{"compound": "Rh₅Sr₆O₁₅ (101̄1)", "space_group": "R32", "system": "terminated by a half-occupied layer of O over O, from the bulk band edges", "method": "HSE", "surface electron affinity [eV]": 4.1}
{"compound": "RuIn3", "space_group": "P42/mnm", "system": "(001) surface, ending in RuIn over In, from the bulk band edges", "method": "HSE", "surface electron affinity [eV]": 3.9}
{"compound": "Ag2CdSnTe3S", "space_group": "Cm", "system": "(11-1) surface, ending in Te over Sn, from the bulk band edges", "method": "r2SCAN+rVV10", "surface electron affinity [eV]": 4.8}
{"compound": "Ba₂P₂S₆ (011)", "space_group": "P2₁/c", "system": "terminated by BaS over S, from the bulk band edges", "method": "HSE", "surface electron affinity [eV]": 2.0}
{"compound": "SrSnO3", "space_group": "Imma", "system": "(101) surface, ending in Sr2O2 over O, from the bulk band edges", "method": "HSE", "surface electron affinity [eV]": 1.7}
{"compound": "Sn₂MgO₃ (001)", "space_group": "Pnma", "system": "terminated by Sn over O, from the bulk band edges", "method": "HSE", "surface electron affinity [eV]": 3.1}
{"compound": "MnNa₅O₄ (010)", "space_group": "Pmn2₁", "system": "terminated by 2 Na over Na, from the bulk band edges", "method": "r2SCAN+U", "surface electron affinity [eV]": 0.8}
{"compound": "AuCu₂PS₄ (001)", "space_group": "I4̄2m", "system": "terminated by a half-occupied layer of Cu over 2 S, from the bulk band edges", "method": "HSE", "surface electron affinity [eV]": 3.4}
{"compound": "CsNH2SO3", "space_group": "P21/c", "system": "(100) surface, ending in O over Cs, from the bulk band edges", "method": "r²SCAN", "surface electron affinity [eV]": 0.5}
{"compound": "HgSbAs", "space_group": "R3m", "system": "(11-20) surface, 9.7 Å film", "method": "GGA-PBEsol", "surface electron affinity [eV]": 4.0}
{"compound": "Y₂CS (011̄2)", "space_group": "R3̄m", "system": "terminated by Y over CS, from the bulk band edges", "method": "r²SCAN", "remark": "The ionisation energy lies outside the usual range, so it may be wrong", "surface electron affinity [eV]": 1.6}
{"compound": "ScCuOSe (102)", "space_group": "P4/nmm", "system": "terminated by CuO over Se, from the bulk band edges", "method": "r²SCAN", "surface electron affinity [eV]": 3.3}
{"compound": "RhLaAsF (101)", "space_group": "P4/nmm", "system": "slab thickness = 7.3 Å", "method": "r2SCAN+SOC", "surface electron affinity [eV]": 2.8}
{"compound": "GaAg₂BS₄ (101)", "space_group": "I4̄", "system": "terminated by S over B, from the bulk band edges", "method": "HSE", "surface electron affinity [eV]": 3.8}
{"compound": "Cu₂Ac₂O₅ (110)", "space_group": "C2/m", "system": "slab thickness = 7.8 Å", "method": "r²SCAN", "surface electron affinity [eV]": 2.6}
{"compound": "ordered In₁.₅Ga₀.₅O₃ (111)", "space_group": "Ia3̄", "system": "terminated by 3 O over 3 O and 6 O, from the bulk band edges", "method": "HSE", "surface electron affinity [eV]": 4.8}
{"compound": "Hf2Zr3S7Se3", "space_group": "Cm", "system": "sheet, 1 layer", "method": "rVV10", "surface electron affinity [eV]": 5.3}
{"compound": "GeSe₂O₆ (001)", "space_group": "P2₁/c", "system": "terminated by O over Se, from the bulk band edges", "method": "r²SCAN", "surface electron affinity [eV]": 2.6}
{"compound": "V₆Fe₄Mn₃O₂₄ (010)", "space_group": "P1̄", "system": "terminated by O (out of FeO₃) over FeO₂ (out of FeO₃) and V, from the bulk band edges", "method": "r2SCAN+U", "surface electron affinity [eV]": 5.0}
{"compound": "Sr₆MnInB₆O₁₈ (11̄2)", "space_group": "P1̄", "system": "terminated by O over O, 2 O, B and Sr, from the bulk band edges", "method": "r2SCAN+U", "surface electron affinity [eV]": 3.9}
{"compound": "SnHf₂Se₆", "space_group": "P3̄1m", "system": "2D sheet, 1 ML", "method": "r2SCAN+D3(BJ)", "surface electron affinity [eV]": 5.6}
{"compound": "WSSe", "space_group": "Pm", "system": "sheet, 1 layer", "method": "HSE06+D3(BJ)", "surface electron affinity [eV]": 3.6}
{"compound": "KAs₂ (110)", "space_group": "C2/m", "system": "slab thickness = 13.7 Å", "method": "HSE", "surface electron affinity [eV]": 3.1}
{"compound": "sodalite-type Mg₄P₆N₁₂S (110)", "system": "terminated by a half-occupied layer of P over 2 N, from the bulk band edges", "method": "HSE", "surface electron affinity [eV]": 1.3}
{"compound": "MgLa2NbO6", "space_group": "R-3", "system": "(11-20) surface, 5.7 Å film", "method": "r²SCAN", "surface electron affinity [eV]": 2.9}
{"compound": "ZnCaO₂ (110)", "space_group": "Pna2₁", "system": "terminated by Ca over O and Zn, from the bulk band edges", "method": "r²SCAN", "surface electron affinity [eV]": 2.0}
{"compound": "Y6WO12", "space_group": "R-3", "system": "(21-34) surface, ending in 2 O over Y6WO8, from the bulk band edges", "method": "r²SCAN", "surface electron affinity [eV]": 2.2}
{"compound": "TmO₂H₂Cl (101̄)", "space_group": "P2₁/m", "system": "terminated by Cl (out of OCl) over Tm, O (out of OCl) and H, from the bulk band edges", "method": "HSE", "remark": "4f levels left out", "surface electron affinity [eV]": 3.2}
{"compound": "PbTl₂GeS₄ (302̄)", "space_group": "P2₁/c", "system": "terminated by S (out of TlPbGeS₃) over a half-occupied layer of TlS, Tl₀.₅Pb₀.₅Ge₀.₅S₀.₅ (out of TlPbGeS₃), Tl₀.₅Pb₀.₅Ge₀.₅S₂.₅ (out of TlPbGeS₃), a half-occupied layer of TlS, TlS, TlPbGeS₂ (out of TlPbGeS₃) and TlPbGeS₃, from the bulk band edges", "method": "HSE", "surface electron affinity [eV]": 3.3}
{"compound": "hexagonal K2SiF6", "space_group": "P63mc", "system": "(10-10) surface, ending in half a plane of K over F, from the bulk band edges", "method": "HSE", "surface electron affinity [eV]": -1.1}
{"compound": "Ba₆Te₂Se₃S (100)", "space_group": "C2/m", "system": "terminated by Ba₂TeSe over Ba₂SeS, from the bulk band edges", "method": "r2SCAN+rVV10", "surface electron affinity [eV]": 2.7}
{"compound": "HfAg₂BaSe₄ (001)", "space_group": "I222", "system": "slab thickness = 4.2 Å", "method": "HSE", "surface electron affinity [eV]": 3.0}